Simulation summary

According to r²SCAN, Ca6RhPd5 (#65) has a mean Bader charge (Ca) of 1.32 e, a mean Bader charge (Rh) of -1.46 e and a mean Bader charge (Pd) of -1.29 e.

According to rev-vdW-DF2, GaSbS3 (#36) has a volume of 24.4 Å³/atom.

At the r²SCAN shifted to the HSE06 gap+SOC level, C6H8Cl2O4Pb2 (P21/c) shows an onset of direct absorption at 1 per μm of 4.50 eV, a calculated onset above band gap of 0.14 eV, an onset of direct absorption at 10 per μm of 4.56 eV, a direct absorption at 589 nm of 0.00 per μm and an efficiency of an ideal solar cell 0.5 μm thick by direct absorption of 0.0 %.

According to r²SCAN+U, K2CoF4 (#12) (remark: may be too low, without LO-TO splitting) has a highest phonon frequency of 530 cm-1.

According to r²SCAN, Tl2Ba2Mg11Sb2F34 (#2) has a density of 4.54 g/cm³, an energy above competing phases of 36 meV/atom and a cohesive energy of 4.71 eV/atom.

According to TM, PbNbP2O8 (C2/m) (remark: doubtful: a missing or small moment may come from starting with too little spin, or none) has a calculated band gap of 0.00 eV.

According to r²SCAN with HSE06 band edges, boron-site silicon in β-Li3BN2 (in the growth that favours it most) has a formation energy with Fermi level at valence band top (charge +1) of 0.25 eV, a formation energy with Fermi level at valence band top (charge 0) of 3.18 eV, a formation energy with Fermi level at valence band top (charge -1) of 5.86 eV, a formation energy with Fermi level at valence band top (charge -2) of 10.50 eV and a formation energy with Fermi level at valence band top (charge -3) of 15.44 eV.

At the SevenNet-0 (machine-learned potential) level, MgSnSb2 (#122) shows an energy of formation of -0.15 eV/atom.

At the r²SCAN shifted to the HSE06 gap level, Rb2PdF6 (#225) shows an onset of direct absorption at 10 per μm of 6.41 eV, a direct absorption at 589 nm of 0.00 per μm and an efficiency of an ideal solar cell 0.5 μm thick by direct absorption of 0.0 %.

According to PBEsol, Nb2Ni3RhAl6 (I4mm) (at 20 GPa) has a lowest optical phonon at the zone centre (negative if imaginary) of 145.8 cm⁻¹.

At the r²SCAN+SOC level, conduction electrons in MgAl2O4 (#63) shows a Seebeck coefficient at 900 K (doping 1e+18 per cm³) of -514 μV/K, a Seebeck coefficient at 900 K (doping 1e+19 per cm³) of -318 μV/K and a Seebeck coefficient at 900 K (doping 1e+20 per cm³) of -140 μV/K.

At the r²SCAN level, Mo8Pd (#139) shows a density of 10.30 g/cm³, a mean distance to the nearest neighbour of 2.683 Å, a lattice constant a of 9.429 Å, a lattice constant c of 3.169 Å and a mean distance from the Pd site to its 8 nearest neighbours of 2.787 Å.

At the r²SCAN with HSE06 band edges level, a Ti3Ta gate on a-ZrO2 (remark: a learned potential made the glass; doubtful) shows a hole barrier of 4.14 eV.

According to HSE06, Hf2PdSi2 (#71) has a lowest optical phonon at the zone centre (negative if imaginary) of 121.7 cm⁻¹.

At the PBEsol+DMFT at 600 K with a fixed double counting, paramagnetic level, TiV5Ga2 (#115) (double counting: fixed, bands: pbesol, kelvin: 600) shows a paramagnet's gap by DMFT of 0.0 eV, a mass enhancement by DMFT of 1.50, an electronic heat capacity coefficient γ by DMFT, per formula unit of 58.6 mJ/(mol K²), a paramagnet's largest lasting local moment along one axis by DMFT of 0.62 μB and a largest instantaneous local moment along one axis by DMFT of 2.00 μB.

According to r²SCAN+rVV10, Y3ScSb2 (#72) has a mean Bader charge (Y) of 1.30 e and a mean Bader charge (Sb) of -2.18 e.

According to r²SCAN, ScAgGa2 (#63) has a states at the Fermi level per eV per atom of its element (Sc 3d) of 0.80, a states at the Fermi level per eV per atom of its element (Ag 4d) of 0.085, a states at the Fermi level per eV per atom of its element (Ga 4s) of 0.053 and a states at the Fermi level per eV per atom of its element (Ga 4p) of 0.24.

At the r²SCAN+rVV10 level, Rb2PtCl6 (111) [Fm-3m] covered by In (101) [I4/mmm] (remark: this method failed a lab check: work of separation) shows a work of separation of 0.404 J/m².

According to HSE06, NaNb3Cl8 (R-3m) has a calculated least direct gap of 1.77 eV.

According to r²SCAN, MgZr5In4 (#123) has a mean Bader basin volume (Mg) of 9.6 Å³, a mean Bader basin volume (Zr) of 21.9 Å³ and a mean Bader basin volume (In) of 25.4 Å³.

At the r²SCAN+rVV10 level, C20H12Cl4N2 (#14) shows an electron mass (normal to the ab plane) of 3.4 m_e, an electron mass (along a) of 5.2 m_e and an electron mass (along b) of 8.4 m_e.

At the r²SCAN level, TiNiPtIn (#216) shows an electrons per atom (filled shells, Ti 3d) of 2.8, a band centre from the Fermi level (filled shells, Ti 3d) of -2.46 eV, an electrons per atom (filled shells, Ni 3d) of 8.9, a band centre from the Fermi level (filled shells, Ni 3d) of -1.76 eV, an electrons per atom (filled shells, Pt 5d) of 8.9 and a band centre from the Fermi level (filled shells, Pt 5d) of -4.15 eV.

At the r²SCAN+rVV10 level, Ba2Pd4InBi3 (#115) shows a quadrupole coupling size (In) of 62.6 MHz and a highest NQR line (In) of 10.4 MHz.

At the r²SCAN with HSE06 band edges level, a missing oxygen atom in BaTa2V2O11 (#166) (site 9d at 0.5 0 0.5, in the growth that favours it most) (remark: further charges may be stable; By its imaginary polar vibration the perfect crystal would distort at 0 K, and these numbers are for the undistorted form) shows a formation energy with Fermi level in mid gap of 0.00 eV.